First-principles data

Formula  Space group  Case  Method  Remark  Result
Mg8Ag6In  #148  -  r²SCAN  -  average volume per atom 20.9 Å^3/atom
ScAsS3  #62  -  r2SCAN+rVV10  -  shear modulus 22 GPa; Young's modulus 48 GPa
Ca3Zn6Sn5  Pmmn  -  r²SCAN  -  Ca 3d PDOS at E_F (states/eV/Ca atom) 0.30; Zn 3d PDOS at E_F (states/eV/Zn atom) 0.010; Sn 5s PDOS at E_F (states/eV/Sn atom) 0.027; Sn 5p PDOS at E_F (states/eV/Sn atom) 0.39
HfZrMoPt  #99  -  r²SCAN  metallic, and in good metals electrons carry most of the heat  electronic thermal conductivity LσT at 300 K (Wiedemann–Franz) 39 W/mK; ratio of bulk modulus to shear modulus 3.00; speed of sound (longitudinal) 4.47 km/s; shear sound velocity 2.15 km/s; mean acoustic wave velocity 2.41 km/s; Debye characteristic temperature 273 K; theoretical minimum κ_L 0.70 W/mK
amorphous Ge24As5S35.5Te35.5  -  -  a learned potential  -  ρ_mass 4.069 g/cm³; atomic density 31.474 atoms/nm³; average coordination number 2.594
LaRhPdAl2  #129  -  r²SCAN  -  ratio of absorption cross-section to particle volume for a small sphere suspended in water at wavelengths of 400 to 700 nm 22 μm²/μm³; ratio of absorption cross-section to particle volume for a small sphere suspended in water at wavelengths of 700 to 1350 nm 5.4 μm²/μm³
BaSrCaAs2  #36  -  PBEsol  -  lowest ω_opt(Γ) (< 0 if imaginary) 53.31 cm⁻¹
Cu2Fe2Ge4O13  #11  -  r2SCAN+U  -  mean Bader charge on copper atoms 1.26 e; mean Bader charge on iron atoms 1.99 e; mean Bader charge on germanium atoms 2.49 e; mean Bader charge on oxygen atoms -1.27 e
Pm-3m CuAu3(110)/P-3m1 CaMg2N2(10-11), fit 2  -  -  r2SCAN+rVV10  -  shortest interatomic distance across the interface 1.91 Å; interface dipole Δ 2.12 eV
CuNiCoSnS4  #3  -  r2SCAN+rVV10  -  mass per unit volume 4.74 g/cm³; decomposition energy ΔE_d (compound minus competing phases) 69 meV per atom; atomization energy per atom 4.16 eV/atom
La9Mg5Ni4  #123  -  r²SCAN  -  La 5d orbital occupancy per atom 2.5; occupied La 5d band center relative to the Fermi level -1.57 eV; La 4f orbital occupancy per atom 0.2; occupied La 4f band center relative to the Fermi level -1.23 eV; Ni 3d orbital occupancy per atom 8.8; occupied Ni 3d band center relative to the Fermi level -1.89 eV
CaCuBi  #194  mobile electrons  r2SCAN+SOC  The undoped crystal's own electrons and holes change the coefficient by 10 μV/K or more up to 10²⁰ per cm³ at 300 K, up to 10²¹ at 600 K and up to 10²¹ at 900 K, and the second set's often at heavier doping and lower temperature too. Those values hang on the overlap, and on giving electrons and holes the same relaxation time. r2SCAN can close a real gap  maximum power factor divided by relaxation time at 300 K 13 ×10¹⁰ W/(m K² s); maximum power factor divided by relaxation time at 600 K 45 ×10¹⁰ W/(m K² s); maximum power factor divided by relaxation time at 900 K 79 ×10¹⁰ W/(m K² s)